formula	symmetry	case	functional	remark	result
CsCu2Cl3	Cmcm	-	DFT (PBE)	-	total magnetic moment per atom 0.00 Bohr magnetons per atom
Ag₂CdGeO₄	Pmn2₁	-	DD-r2SCANH with spin-orbit coupling	-	offset of the lowest direct gap above the band gap computed with DD-r²SCANH 0.03 eV
Na₃LiTi₂O₆	C2/m	-	HSE06 hybrid DFT	-	calculated Eg (direct) 5.02 eV; ρ_calc 3.58 g/cc; formation energy ΔEcp relative to the most competing phases 11 meV per atom
SmMoO₄Cl	C2/m	-	r2SCAN meta-GGA	4f levels left out	calculated Eg 3.08 eV
Rb2LiTeBr	P4/nmm	-	r2SCAN meta-GGA	-	cell volume per atom 36.7 Å³/atom
CsInS₂	C2/c	-	HSE06 hybrid DFT	-	calculated Eg (direct) 3.53 eV
Ba₄FeCrO₄(CO₃)₂	P1	-	r2SCAN+U+rVV10	-	ρ_calc 5.42 g/cc; formation energy ΔEcp relative to the most competing phases 52 meV per atom
CdCN₂	R3̄m	at 5 GPa	DFT (PBEsol)	doubtful	lattice thermal conductivity κL along c at 300 K 10.26 W/m·K